{"formula": "GaCuCOCl4", "sg": "P-1", "xc": "r²SCAN+rVV10", "modulus of rigidity [GPa]": 4.6, "Young's modulus [GPa]": 12.3, "Poisson's ratio σ": 0.34, "ρ [g/cm³]": 2.77, "K [GPa]": 11.7, "Ranganathan–Ostoja-Starzewski anisotropy index": 12}
{"formula": "Zn6Ir11B5", "sg": "Pmm2", "xc": "r²SCAN", "formation enthalpy [eV/atom]": -0.31}
{"formula": "Ag2ZrSe2O6F2", "sg": "Cmce", "case": "hole trapped by its own lattice distortion", "xc": "r²SCAN", "polaron binding energy [eV]": 0.61, "trap level above the valence band edge [eV]": 1.49, "energy cost of the lattice distortion [eV]": 0.88, "hopping activation energy Ea [eV]": 0.25}
{"formula": "SnAuAsTe3", "sg": "P21/m", "xc": "r²SCAN+rVV10 shifted to the HSE06 gap", "computed absorption onset energy minus bandgap [eV]": 0.44, "direct absorption edge (α = 10 μm⁻¹) [eV]": 1.14, "absorption coefficient at 589 nm from direct transitions [per μm]": 89, "photovoltaic efficiency limit of a 0.5 μm film from direct optical transitions [%]": 14.6}
{"formula": "Pd3Sn(100) on a TiN(100) substrate", "xc": "r²SCAN+rVV10", "separation work [J/m2]": 2.25, "shortest interfacial contact distance [Å]": 2.21, "junction contact potential [eV]": 2.19}
{"formula": "C8H4I2O2", "sg": "C2/c", "xc": "LDA", "computed minimum direct band gap [eV]": 3.263}
{"formula": "CuAu2PSe4", "sg": "I-4", "xc": "PBEsol", "highest Γ-point phonon frequency of the simulation cell [cm^-1]": 325.1}
{"formula": "BiGa2P", "sg": "I-42d", "xc": "r²SCAN+rVV10", "modulus of rigidity [GPa]": 39, "Young's modulus [GPa]": 97}
{"formula": "Ag2CaSiSeS3", "sg": "P1", "xc": "HSE06", "highest Γ-point phonon frequency of the simulation cell [cm^-1]": 519.5, "E_mix (ref. CaAg2SiSe4 and CaAg2SiS4, both I222) [meV per atom]": 0.443}
{"formula": "CoCa2", "sg": "Pnma", "xc": "r²SCAN+rVV10", "number of 3d electrons per cobalt atom in filled states": 8.0, "normalized first moment of the occupied Co 3d projected density of states about EF [eV]": -2.17}
{"formula": "Y2BaSe3", "sg": "P-3m1", "xc": "r²SCAN+rVV10", "partial DOS of Ba 5d states at EF per eV and Ba atom": 0.61, "partial DOS of Y 4d states at EF per eV and Y atom": 0.70, "partial DOS of Se 4p states at EF per eV and Se atom": 0.059}
{"formula": "Sc3SbO7", "sg": "Cmcm", "xc": "r²SCAN", "Vzz at the Sb nucleus [×10²¹ V/m²]": 13.3, "EFG asymmetry parameter η at the Sb site": 0.30, "modulus of the antimony nuclear quadrupole coupling e²Qq/h [MHz]": 174, "highest Sb NQR frequency [MHz]": 51.3}
{"formula": "CaZr(SO4)3", "sg": "R3c", "case": "Al on Zr's site", "xc": "r²SCAN with HSE06 band edges", "zero-phonon line for electron capture in charge state 0 [eV]": 3.83, "lattice relaxation energy for electron capture by the 0 charge state [eV]": 1.55, "mean phonon energy of the q → q − 1 electron-capture transition with q = 0 [meV]": 84, "lower bound on the Huang–Rhys factor S for electron capture in charge state 0": 18.4, "classical nonradiative multiphonon (NMP) barrier for electron capture in charge state 0 [eV]": 0.84, "free-to-bound emission peak (radiative electron capture, initial q = 0) [eV]": 2.28}
{"formula": "Ta2NbIr3", "sg": "Imma", "xc": "r²SCAN", "free-carrier plasma frequency [eV]": 3.84, "root-mean-square Fermi velocity [×10⁵ m/s]": 3.68, "interconnect figure of merit ρλ [×10⁻¹⁶ Ω m²]": 14.5, "lowest Drude plasma frequency [eV]": 2.97, "largest intraband plasma frequency [eV]": 4.73, "ρλ along the most favorable axis [×10⁻¹⁶ Ω m²]": 9.20}
{"formula": "ZrBaSb2", "sg": "R-3m", "xc": "r²SCAN+rVV10", "modulus of the zirconium nuclear quadrupole coupling e²Qq/h [MHz]": 10.0, "highest Zr NQR frequency [MHz]": 3.00, "Vzz at the Sb nucleus [×10²¹ V/m²]": -2.73, "EFG asymmetry parameter η at the Sb site": 0.00, "modulus of the antimony nuclear quadrupole coupling e²Qq/h [MHz]": 35.8, "highest Sb NQR frequency [MHz]": 10.7}
{"formula": "TiBaN2", "sg": "I-42d", "case": "at 20 GPa", "xc": "r²SCAN+SOC", "computed minimum direct band gap [eV]": 2.245}